DFT results

| Formula | Space group | Case | Method | Remark | Result |
|---|---|---|---|---|---|
| Ag5 Ca6 Zn1 | Cmmm, No. 65 | - | r²SCAN | - | interband ε2 (0.5 eV) 19; interband ε2 (0.75 eV) 5.9; interband ε2 (1 eV) 3.5; interband ε2 (1.25 eV) 4.1; interband ε2 (1.5 eV) 4.6; interband ε2 (2 eV) 7.2 |
| Mg1 O6 Y2 Zr1 | P21/c, No. 14 | at 300 K | r²SCAN | - | frequency below which heat is carried in 100 nm grains (50%) 80 cm-1; frequency below which heat is carried in 100 nm grains (90%) 294 cm-1 |
| Cu3 Dy1 Ga2 | P6/mmm, No. 191 | - | r²SCAN | - | bulk modulus 114 GPa |
| Mg3Ga4Al | Pmma | - | r²SCAN | - | bulk modulus 56 GPa |
| Fe1 Pd8 | I4/mmm, No. 139 | - | HSE | - | density of states within about 0.2 eV of the Fermi level 0.518 states/eV per atom; spin polarisation near the Fermi level -63.52 %; largest spin moment on one atom 3.865 μB |
| Co6 Si1 Y12 | Im-3, No. 204 | - | r²SCAN | - | elastic constant (C11) 102 GPa; elastic constant (C12) 34.2 GPa; elastic constant (C44) 33.8 GPa |
| Ge1 Ni2 Y5 | I4/mcm, No. 140 | - | r²SCAN | - | quadrupole coupling size (Ge) 7.27 MHz; highest NQR line (Ge) 1.21 MHz |
| Ca1 Fe4 P12 | Im-3, No. 204 | - | r²SCAN | - | mean Bader charge (Ca) 1.42 e; mean Bader charge (Fe) 0.32 e; mean Bader charge (P) -0.22 e |
| SiO2–Y2O3–ZrO2–B2O3 glass (51.5 mol% SiO2, 15.6 mol% Y2O3, 28.7 mol% ZrO2, 4.2 mol% B2O3) | - | - | r2SCAN+rVV10 | a learned potential made the glass; this method failed its lab check; its conductivities tend to be low | Allen-Feldman thermal conductivity (100 K) 0.408 W/(m K); Allen-Feldman thermal conductivity (150 K) 0.551 W/(m K); Allen-Feldman thermal conductivity (200 K) 0.647 W/(m K); Allen-Feldman thermal conductivity (250 K) 0.715 W/(m K); Allen-Feldman thermal conductivity (400 K) 0.829 W/(m K); Allen-Feldman thermal conductivity (500 K) 0.868 W/(m K) |
| orthorhombic lead hafnate | Pbam, No. 55 | at 300 K | r²SCAN | - | lattice thermal conductivity 1.2 W/(m K); isotopically pure lattice thermal conductivity 1.2 W/(m K); lattice thermal conductivity in 100 nm grains 1.1 W/(m K); lattice thermal diffusivity 0.48 mm²/s; isochoric heat capacity 2.47 MJ/(m³ K); heat capacity weighted anharmonic linewidth percent of frequency 7.8 |
| Ba1 F6 Mn1 Sn1 | P3, No. 143 | - | r2SCAN+U | - | energy above hull 53 meV/atom; density 5.05 g/cm³; formation energy with spin-orbit coupling -3.162 eV/atom |
| Cu3 Pd5 | P63/mcm, No. 193 | - | MACE-MPA-0 (machine-learned potential) | - | energy relative to the P4/mmm structure 109.3 meV/atom |
| Na4 O6 | Cc, No. 9 | - | r²SCAN | - | volume 11.8 Å³ per atom |
| La1 Re1 Si2 | Cmcm, No. 63 | on the lattice of LaMnSi2 | r²SCAN | without LO-TO splitting | highest zone-center phonon 414 cm⁻¹ |
| C19H21NO3 | P1, No. 1 | - | r2SCAN+rVV10 | - | energy above hull 167 meV/atom; cohesive energy 4.92 eV/atom; density 1.37 g/cm³ |
| (100)-oriented NiSi contact on (111)-oriented silicon, with selenium substituted for silicon at the interface | - | 1.3×10¹⁴ per cm² | r²SCAN | the contact is strongly strained; an idealized interface; this method failed its lab check | energy relative to the main interface site (in place of Si, in the interior of Si) 1.41 eV; energy relative to the main interface site (in place of Si, in the sixth atomic layer of Si) 1.31 eV; energy relative to the main interface site (in place of Si, in the third atomic layer of Si) 0.56 eV; energy relative to the main interface site (in place of Si, in the second atomic layer of Si) 0.29 eV; energy relative to the main interface site (in place of Si, in the first atomic layer of Si) 0.00 eV; energy relative to the main interface site (in place of Si, in the interior of NiSi) 1.12 eV |
| C6H4ClNO | P21, No. 4 | at 0.5 GPa | HSE06+D3(BJ) | - | electron effective mass 5.97 electron masses |
| Ag4 Sc1 Y1 | Cmmm, No. 65 | - | r²SCAN | - | plasma frequency 4.02 eV; rms Fermi velocity 5.76 ×10⁵ m/s; resistivity times mean free path 18.9 ×10⁻¹⁶ Ω m²; lowest plasma frequency 3.73 eV; highest plasma frequency 4.24 eV; resistivity times mean free path along best axis 18.1 ×10⁻¹⁶ Ω m² |
| Ag1 Ni3 Si4 Y2 | P-4m2, No. 115 | - | r²SCAN | - | field gradient Vzz (Y) 3.05 ×10²¹ V/m²; field gradient's asymmetry (Y) 0.26; field gradient Vzz (Ag) -0.77 ×10²¹ V/m²; field gradient's asymmetry (Ag) 0.00 |
| Ag2InAlO4 | P-3m1 | holes | HSE06+SOC | - | highest power factor over relaxation time (300 K) 50 ×10¹⁰ W/(m K² s); highest power factor over relaxation time (600 K) 79 ×10¹⁰ W/(m K² s); highest power factor over relaxation time (900 K) 99 ×10¹⁰ W/(m K² s) |
| Ru1 Sc1 Sn4 | I4/mcm, No. 140 | - | r²SCAN | - | unscreened plasma energy of free electrons 2.46 eV; least unscreened plasma energy over polarisations 2.29 eV; lowest plasmon 15.32 eV; sunlight absorbed by an opaque piece 44 %; daylight through a 10 nm film 18 %; width of hyperbolic range 0.00 eV |
| C10H11CoNO8 | P21 | - | r2SCAN+rVV10 | - | electron effective mass 35.00 electron masses |
| As2 Fe1 O8 Sr1 | C2/m, No. 12 | - | r2SCAN+U | - | largest spin moment within a sphere 3.38 μB |
| Sn3(P2O7)2 | P21/c | 119Sn Mössbauer spectrum | r²SCAN | - | mean isomer shift against CaSnO3 or SnO2 2.42 mm/s |
| Sc4 Se1 Te3 | Cmmm, No. 65 | +1.2% uniaxial strain along [100] | TASK | - | density of states within about 0.2 eV of the Fermi level 0.604 states/eV per atom |
| As1 Cu1 S2 | Pnma, No. 62 | electrons as charge carriers | r2SCAN+SOC | The undoped crystal's own electrons and holes change the coefficient by 10 μV/K or more up to 10¹⁹ per cm³ at 600 K and up to 10²⁰ at 900 K, and the second set's often at heavier doping and lower temperature too. Those values hang on the gap, and on giving electrons and holes the same relaxation time. r2SCAN usually makes a gap too narrow | Seebeck coefficient at 600 K (doping 1e+18 per cm³) -347 μV/K; Seebeck coefficient at 600 K (doping 1e+19 per cm³) -437 μV/K; Seebeck coefficient at 600 K (doping 1e+20 per cm³) -258 μV/K; Seebeck coefficient at 600 K (doping 1e+21 per cm³) -59 μV/K |
| Sr3InRhO6 | R-3c | La on Sr's site, in the growth that favours it most | r2SCAN with HSE06 band edges | further charges may be stable | formation energy with Fermi level at valence band top (charge +1) -1.16 eV; formation energy with Fermi level at valence band top (charge 0) 1.27 eV; formation energy with Fermi level at valence band top (charge -1) 5.23 eV |
| diamond (carbon) | - | complex of substitutional nitrogen and substitutional oxygen | HSE | - | binding energy (positive if they attract) (Fermi level at the valence band's top) 0.91 eV; binding energy (positive if they attract) (Fermi level at mid-gap) 3.54 eV; binding energy (positive if they attract) (Fermi level at the conduction band's bottom) 3.28 eV; binding energy (positive if they attract) (between neutral defects) 4.33 eV |
| Ga16 Ge8 O1 S7(100) surface | I-4, No. 82 | - | r²SCAN | - | surface energy 0.63 J/m² |
| Co5 Pt6 W1 | Cmmm, No. 65 | - | r²SCAN | - | magnetisation 0.21 T; spin polarisation at Fermi level -31 % |
| Cr1 Ru2 Zn1 | P4/mmm, No. 123 | - | r2SCAN+SOC | - | orbital moments (spins along c, Cr) 0.015 μB; orbital moments (spins along a, Cr) 0.004 μB |
| monoclinic aluminum niobate | C2/m, No. 12 | at 300 K | r²SCAN | - | median free path (heat carriers) 76 nm; median speed (heat carriers) 4.0 km/s; median lifetime (heat carriers) 15 ps |